First-principles data

With r2SCAN, we obtain for In in place of Ge at the interface of GaAs on Ge(110) (1.46×10¹⁴ per cm²) an energy relative to the main interface site (in place of Ge, in the interior of Ge) of 0.18 eV, an energy relative to the main interface site (in place of Ge, in the fourth atomic layer of Ge) of 0.17 eV, an energy relative to the main interface site (in place of Ge, in the second atomic layer of Ge) of 0.17 eV and an energy relative to the main interface site (in place of Ge, in the first atomic layer of Ge) of 0.00 eV.
Calculations on substitutional P on the Si site at the Er3Si5(0001)/Si(111) interface (1.3×10¹⁴ atoms/cm²) with r2SCAN (remark: a lone dopant may differ; an idealized interface; this method failed its lab check) yield an energy relative to the main interface site (in place of Si, in the interior of Si) of 0.80 eV, an energy relative to the main interface site (in place of Si, in the sixth atomic layer of Si) of 0.78 eV, an energy relative to the main interface site (in place of Si, in the third atomic layer of Si) of 0.72 eV, an energy relative to the main interface site (in place of Si, in the second atomic layer of Si) of 0.74 eV, an energy relative to the main interface site (in place of Si, in the first atomic layer of Si) of 0.31 eV and an energy relative to the main interface site (as an interstitial, in the interface) of 0.09 eV.
With HSE06, we obtain for Cl interstitial at the PtSi(110)/Si0.5Ge0.5(111) interface (1.25×10¹⁴ atoms/cm²) (remark: a lone dopant may differ; an idealized interface; the same calculation in r2SCAN failed its lab check) an energy relative to the main interface site (as an interstitial, in the interior of Si0.5Ge0.5) of 2.61 eV, an energy relative to the main interface site (as an interstitial, in the interface) of 0.00 eV and an energy relative to the main interface site (as an interstitial, in the interior of PtSi) of 5.19 eV.
With r2SCAN, we obtain for C in place of Si at the interface of Ti5Si3(0001) on Si(111) (1.95×10¹⁴ per cm²) (remark: another sort of site lies lower; the contact is strongly strained; a lone dopant may differ; an idealized interface; this method failed its lab check) an energy relative to the main interface site (as an interstitial, in the interior of Ti5Si3) of -1.08 eV and an energy relative to the main interface site (in place of Si, in the interior of Ti5Si3) of 3.45 eV.
With r2SCAN, we obtain for substitutional S at the SiO2/Si(110) interface, Si site, abrupt interface model (1.59×10¹⁴ atoms/cm²) (remark: another sort of site lies lower; energies inside the oxide are probably several eV too high; an idealized interface; this method failed its lab check) an energy relative to the main interface site (in place of Si, in the interior of Si) of 1.84 eV, an energy relative to the main interface site (as an interstitial, in the interior of Si) of 1.73 eV, an energy relative to the main interface site (in place of Si, in the fifth atomic layer of Si) of 1.87 eV, an energy relative to the main interface site (in place of Si, in the third atomic layer of Si) of 1.69 eV, an energy relative to the main interface site (in place of Si, in the first atomic layer of Si) of 0.00 eV and an energy relative to the main interface site (in place of O, in the interface) of -1.19 eV.
Calculations on P_Si at the C49-TiSi2(131)/Si(111) interface (1.3×10¹⁴ atoms/cm²) with r2SCAN (remark: an idealized interface; this method failed its lab check) yield an energy relative to the main interface site (in place of Si, in the interior of Si) of 1.23 eV, an energy relative to the main interface site (in place of Si, in the sixth atomic layer of Si) of 1.01 eV, an energy relative to the main interface site (in place of Si, in the third atomic layer of Si) of 0.60 eV, an energy relative to the main interface site (in place of Si, in the first atomic layer of Si) of 0.00 eV, an energy relative to the main interface site (in place of Si, in the first atomic layer of C49-TiSi2) of 0.30 eV and an energy relative to the main interface site (in place of Si, in the interior of C49-TiSi2) of 0.93 eV.
Calculations on Pt in place of Au at the interface of Au(001) on β-Ga2O3(100) (2.83×10¹⁴ per cm²) with HSE06 (remark: an idealized interface; the same calculation in r2SCAN failed its lab check on Si and Ge) yield an energy relative to the main interface site (in place of Au, in the second atomic layer of Au) of 0.00 eV and an energy relative to the main interface site (in place of Au, in the interior of Au) of -0.07 eV.
Calculations on B_Al or B_Ga at the Al0.25Ga0.75N/GaN(0001) interface (2.85×10¹⁴ atoms/cm²) with r2SCAN yield an energy relative to the main interface site (in place of Ga, in the interior of GaN) of 0.07 eV, an energy relative to the main interface site (in place of Ga, in the fifth atomic layer of GaN) of 0.07 eV, an energy relative to the main interface site (in place of Ga, in the third atomic layer of GaN) of 0.06 eV, an energy relative to the main interface site (in place of Ga, in the first atomic layer of GaN) of 0.01 eV, an energy relative to the main interface site (in place of Al, in the second atomic layer of Al0.25Ga0.75N) of 0.00 eV and an energy relative to the main interface site (in place of Al, in the interior of Al0.25Ga0.75N) of -0.05 eV.
Calculations on antimony substituted for arsenic at the interface of In0.25Ga0.75As grown on GaAs(001) (1.56×10¹⁴ atoms/cm²) with HSE06 yield an energy relative to the main interface site (in place of As, in the interior of GaAs) of 0.00 eV, an energy relative to the main interface site (in place of As, in the fourth atomic layer of GaAs) of 0.00 eV, an energy relative to the main interface site (in place of As, in the second atomic layer of GaAs) of 0.00 eV and an energy relative to the main interface site (in place of As, in the interior of In0.25Ga0.75As) of 0.03 eV.